When K2NaSbF6 [P2_1/c] is calculated with r²SCAN, the electron density of states mass is 2.6 m_e, the effective density of conduction states at 300 K is 1e+20 per cm³, the distance to the next conduction band is 0.00 eV, the hole mass is 7.9 m_e, the hole density of states mass is 19 m_e and the effective density of valence states at 300 K is 2.1e+21 per cm³.
We ran r²SCAN on Y3SiN [Cmcm] and found that its resistivity times mean free path along worst axis is 140 ×10⁻¹⁶ Ω m².
When Cu substituting for Mg in MgLa2PtO6 [P21/c] (1 in 4) is calculated with r²SCAN+D3(BJ), the net spin moment of the cell is 1 μB and the largest spin moment on one atom is 0.638 μB.
We ran HSE on La8V7SbO32 [P1] (spin-unpolarized) and found that its formation energy is -3.02 eV/atom.
When Ca2LaTaO6 [C2/m] is calculated with r²SCAN, the nearest neighbours (Ta–O) is 1.99 Å, the nearest neighbours (Ca–O) is 2.34 Å and the nearest neighbours (La–O) is 2.36 Å.
When a ScSb3Te6(0001) slab [R-3m] is calculated with r²SCAN+D4, the surface energy is 0.12 J/m2.
We ran r²SCAN+rVV10 on TlAg3ZrSe4 [P-43m] and found that its formation energy is -0.58 eV/atom.
We ran r²SCAN+U on K2Mn7Fe4O20(OH)2 [P-1] and found that its volume is 10.2 Å³/atom.
When Al2Si2O7 [P2_1/c] is calculated with MS0, the mean electron effective mass is 0.43 m_e.
When Bi2Ge3O9 [P6_3/m] is calculated with r²SCAN, the mean linear thermal expansion (100 K) is 2.5 ppm/K, the mean linear thermal expansion (200 K) is 3.7 ppm/K, the mean linear thermal expansion (300 K) is 4.5 ppm/K, the mean linear thermal expansion (400 K) is 5.0 ppm/K, the mean linear thermal expansion (500 K) is 5.3 ppm/K and the mean linear thermal expansion (700 K) is 5.6 ppm/K.
When TlBaLaBr6 [P-31c] is calculated with r²SCAN+rVV10, the calculated band gap is 3.81 eV.
When Ag2SO4 [I-42m] is calculated with r²SCAN + spin-orbit coupling, the undoped conductivity over relaxation time (900 K) is 0.0014 ×10¹⁸ per Ω m s.